Calculated properties

formula & space group & functional & remark & result \\
\hline
Nb7TaC8 & Fmm2 & GGA-PBEsol & - & cell volume V 725.6 Å³; number of formula units Z 4 \\
Fe2MnO5 & C2/c & r²SCAN+U & - & cell volume V (32 atoms) 321.9 Å³ \\
Zn3LuPAs2 & P-6m2 & LDA & - & cell volume V (7 atoms) 166.7 Å³ \\
Mg2CaAs2O8 & P-3 & GGA-PBEsol & - & cell volume V 190.3 Å³; number of atoms in the cell 13; volume per atom 14.64 Å³ \\
IrNiGeSi & Pmn21 & PET-OMat-S (machine-learned potential) & - & cell volume V (Z = 2) 114.2 Å³ \\
D022 Al3Ti & I4/mmm & r²SCAN-L & - & cell volume V 123.8 Å³; number of formula units Z 2 \\
Co15Ge2Si3 & Immm & r²SCAN & - & cell volume V (40 atoms) 435.6 Å³ \\
Na6S5O & P31m & r²SCAN & - & cell volume V 252.3 Å³; number of atoms in the cell 12 \\
Mn3CoCu2O8 & P2/c & PBE+U & - & cell volume V 301.3 Å³; number of formula units Z 2; volume per atom 10.76 Å³ \\
ZnSbP & P3m1 & MACE-MPA-0 (machine-learned potential) & - & cell volume V 62.38 Å³; number of atoms in the cell 3 \\
PuCs4F7 & C2/m & r²SCAN & - & cell volume V 642.5 Å³; number of formula units Z 2 \\
CoTa & Pm-3m & EAM (force field) & not the ground state & cell volume V (2 atoms) 28.29 Å³ \\